Pt2Ta (Cmcm, no. 63), T = 300 K
functional: r²SCAN
frequency below which heat is carried (50%): 51 cm-1
frequency below which heat is carried (90%): 115 cm-1

MnCaGe (P4/nmm, no. 129), T = 300 K
functional: r²SCAN
frequency below which heat is carried (50%): 79 cm-1
frequency below which heat is carried (90%): 174 cm-1

Al2GaP3 (Cc, no. 9), T = 300 K
functional: r²SCAN
frequency below which heat is carried (50%): 60 cm-1
frequency below which heat is carried (90%): 160 cm-1

BaIn2O4 (Pnma), at 300 K
functional: r²SCAN
frequency below which heat is carried (50%): 63 cm-1
frequency below which heat is carried (90%): 149 cm-1